DFT results

- GeO2 (germanium dioxide) (I-4): DFT-PBEsol lowest optical phonon at the zone centre (negative if imaginary) 15.66 cm⁻¹
- CrSe2 (P63/mmc), at 300 K: r2SCAN+rVV10 lattice thermal conductivity (a) 40 W/(m K), lattice thermal conductivity (b) 40 W/(m K), lattice thermal conductivity (c) 3.0 W/(m K)
- rhombohedral Bi (01-12)/tetragonal Li2CN2 (101) interface: r2SCAN+rVV10 shortest distance across 3.17 Å, interface dipole 0.562 eV
- Sc2SiGeSe6 (R3): r2SCAN+D3(BJ) highest zone-centre vibration of the computed cell 465.3 cm⁻¹, energy of mixing from ScSiSe3 and ScGeSe3 in the R-3 structure -0.064 meV/atom
- Sc2MgZn (P4/mmm): DFT-PBEsol density of states within about 0.2 eV of the Fermi level 1.020 states/eV per atom, shear modulus (Hill average) 32.77 GPa, Young's modulus (Hill average) 83.36 GPa, elastic constant C11 96.17 GPa, elastic constant C12 40.47 GPa, elastic constant C13 53.54 GPa
- La2PdZn3Ga4 (P-4m2): DFT (r2SCAN) mean Bader charge (La) 1.50 e, mean Bader charge (Pd) -0.89 e, mean Bader charge (Zn) -0.30 e, mean Bader charge (Ga) -0.30 e
- Ho2Zn(SO4)2(TeO3)2 (P-1): DFT (r2SCAN) rms displacement at 298 K (Te, a) 0.075 Å, rms displacement at 298 K (Te, b) 0.083 Å, rms displacement at 298 K (Te, c) 0.078 Å, rms displacement at 298 K (S, a) 0.089 Å, rms displacement at 298 K (S, b) 0.078 Å, rms displacement at 298 K (S, c) 0.076 Å
- Pt5AuZn4 (P4/mmm): DFT (r2SCAN) bulk modulus 199 GPa
- YPtGa5 (P4/mmm): DFT (r2SCAN) states at the Fermi level per eV per atom of its element (Y 4d) 0.40, states at the Fermi level per eV per atom of its element (Pt 5d) 0.20, states at the Fermi level per eV per atom of its element (Ga 4s) 0.089, states at the Fermi level per eV per atom of its element (Ga 4p) 0.25
- MgTiPd2Al2 (P-3m1): DFT (r2SCAN) states at the Fermi level 0.58 per eV per atom
- FeNb2O6 (iron(II) niobate) (Pbcn): r2SCAN+U mean spins with what they induce (Fe) 4 μB
- SrMg2Ag (Cmcm): DFT (r2SCAN) interband ε2 (0.5 eV) 83, interband ε2 (0.75 eV) 40, interband ε2 (1 eV) 35, interband ε2 (1.25 eV) 19, interband ε2 (1.5 eV) 11, interband ε2 (2 eV) 14
- amorphous 72.4Ta2O5–27.6WO3 (mol%): r2SCAN+rVV10 (remark: a learned potential made the glass; this method failed its lab check; its conductivities tend to be low) Allen-Feldman thermal conductivity at 300 K 0.602 W/(m K), thermal diffusivity at 300 K 0.296 mm²/s
- Ta4W3 (I4/mmm): DFT (r2SCAN) energy of formation -0.07 eV/atom
- UOS (uranium oxysulfide) (P4/nmm): DFT (r2SCAN) (remark: doubtful) bulk modulus 143 GPa
- tetragonal MgSiAs2 (001)/tetragonal AlGaAs2 (001) [zincblende (100)] interface, coincidence cell 3: r2SCAN+rVV10 shortest distance across 2.36 Å